Computed values

Ag3In with Au substituted for 3 of the 15 Ag atoms and Zn for 1 of the 5 In atoms
functional: r²SCAN
relative formation volume: -5.20 %
formation enthalpy: -0.0770 eV/atom
energy relative to competing phases: 0.038 eV/atom

Cu6Sn5 with Ag substituted for 4 of the 12 Cu atoms and In for 5 of the 10 Sn atoms
functional: r²SCAN
relative formation volume: -3.48 %
formation enthalpy: -0.0332 eV/atom
energy relative to competing phases: 0.016 eV/atom

Au4Al in which indium replaces 1 of 4 aluminum atoms
functional: r²SCAN
relative formation volume: -1.89 %
formation enthalpy: -0.175 eV/atom
energy relative to competing phases: 0.012 eV/atom

Ni13In9 in which zinc replaces 4 of 13 nickel atoms
functional: r²SCAN
relative formation volume: -12.8 %
formation enthalpy: -0.135 eV/atom
energy relative to competing phases: 0.092 eV/atom